First-principles data

L12 Pt3Sn (space group Pm-3m) (at 9 gigapascals) was studied in DFT-PBEsol, where its lowest optical phonon frequency at Γ (imaginary shown as negative) equals 102.3 cm^-1, its mean coefficient of linear thermal expansion at T = 300 K equals 8.844 ×10⁻⁶ K⁻¹, its thermodynamic Grüneisen parameter γ_th at 300 K equals 2.834, its heat capacity C_p at 300 K equals 99.64 J/(mol K) and its entropy at 298.15 K equals 163.72 J/(mol K).

KBe2Sb2 (space group I4/mmm) was studied in PET-MAD, harmonic, on a structure that the potential relaxed and DFT didn't, where its edge ratio ν_high/ν_low of the lowest-lying vibrational band gap predicted by an ML potential (1 for a gapless spectrum) equals 1.85, its E_ZP (ML potential) equals 36.6 meV/atom and its vibrational contribution to the entropy at T = 298 K (ML potential) equals 171.5 J/(mol K).

sodium titanium disulfide (NaTiS2) (space group R-3m) was studied in DFT-PBEsol, where its lowest optical phonon frequency at Γ (imaginary shown as negative) equals 151.8 cm^-1, its mean coefficient of linear thermal expansion at T = 300 K equals 16.71 ×10⁻⁶ K⁻¹, its CTE perpendicular to c at 300 K equals 17.62 ×10⁻⁶ K⁻¹, its linear thermal expansion coefficient parallel to the c axis at 300 K equals 14.88 ×10⁻⁶ K⁻¹, its thermodynamic Grüneisen parameter γ_th at 300 K equals 1.544 and its heat capacity C_p at 300 K equals 94.28 J/(mol K).

Within r2SCAN, harmonic, SrCu2GeS4 (space group I-42m) (element: Cu) is found to have a ratio of the frequencies just above and just below the lowest phonon gap in r2SCAN (1 for a gapless spectrum) of 1.37, a zero-point energy (r2SCAN) of 34.1 meV/atom, a vibrational contribution to the entropy at 298 K using the r²SCAN functional of 275.2 J/(mol K), a copper phonon band centre ω_av (r2SCAN) of 89 cm^-1, a ⟨F⟩_Cu (r²SCAN) of 36 N/m and a 1D u_rms(Cu) at 0 K (r2SCAN) of 0.0591 Å.